Simulation summary

Q: What does DFT-r2SCAN give for Ag2SbAlSe4 (space group I-4)?
A: The unit cell volume is 444.1 Å³ and the number of formula units Z is 2.

Task: estimate the PBE+U result for Co2Tc2O7 (space group I41/amd, tetragonal).
Answer: unit cell volume 497.6 Å³ and number of formula units Z 4

Q: What does DFT-r2SCAN give for CaAg2In (space group P63/mmc, hexagonal)?
A: The unit cell volume (8 atoms) is 181.7 Å³.

Q: What does DFT-r2SCAN give for LaAuCd (space group P-62m, hexagonal)?
A: The unit cell volume is 226.9 Å³ and the number of atoms in the cell is 9.

Task: estimate the DFT-r2SCAN result for Ca3RuInP4 (space group P4/nmm, tetragonal).
Answer: unit cell volume (18 atoms) 405.7 Å³

Q: What does DFT-r2SCAN give for Ga6B (space group Pm-3m)?
A: The unit cell volume is 745.9 Å³ and the number of atoms in the cell is 42.

Task: estimate the DFT-HSE06 result for LiCaAlF6 (space group P42nm, tetragonal).
Answer: unit cell volume (18 atoms) 216.0 Å³

Task: estimate the DFT-PBEsol result for Hf2TiGe2 (space group C2/m, monoclinic).
Answer: unit cell volume (20 atoms) 355.9 Å³

Q: What does DFT-r2SCAN give for CsNdCdTe3 (space group Cmcm)?
A: The unit cell volume (24 atoms) is 958.3 Å³.

Q: What does DFT-r2SCAN give for InScO2 (space group R-3m, rhombohedral)?
A: The unit cell volume (hexagonal axes, 12 atoms) is 183.0 Å³.

Q: What does BLYP give for chalcopyrite-type CuPN2?
A: The unit cell volume is 164.8 Å³ and the number of formula units Z is 4.

Task: estimate the AM05 result for Sc5Sn3 (space group P63/mcm).
Answer: unit cell volume (16 atoms) 363.0 Å³